Computed values

Q: What does r²SCAN+rVV10 give for triclinic C12H12O3SeW (#2)?
A: The unit cell volume is 617.7 Å³, the number of atoms in the cell is 58 and the volume per atom is 10.65 Å³.

Q: What does PBEsol give for trigonal In4P3As (#156)?
A: The unit cell volume is 208.3 Å³, the number of formula units Z is 1 and the volume per atom is 26.04 Å³.

Task: estimate the r²SCAN result for Li2SrHf2N4 (R-3m).
Answer: unit cell volume (hexagonal axes, 27 atoms) 319.1 Å³

Task: estimate the r²SCAN+rVV10 result for monoclinic HfTa2NbN4 (#10).
Answer: unit cell volume (Z = 1) 86.72 Å³

Task: estimate the PBEsol result for Al2Pt3Cu2 (R3m).
Answer: unit cell volume (hexagonal axes) 291.6 Å³, number of atoms in the cell 21 and volume per atom 13.89 Å³

Task: estimate the HSE06+D3 result for triclinic AlIn2Se3 (#1).
Answer: unit cell volume 340.9 Å³, number of formula units Z 2 and volume per atom 28.41 Å³

Task: estimate the PBEsol result for tetragonal Os5Sn2Si (#139).
Answer: unit cell volume 244.9 Å³ and number of atoms in the cell 16

Q: What does r²SCAN+rVV10 give for monoclinic In4AlAs2Sb3 (#8)?
A: The unit cell volume is 613.4 Å³, the number of atoms in the cell is 20 and the volume per atom is 30.67 Å³.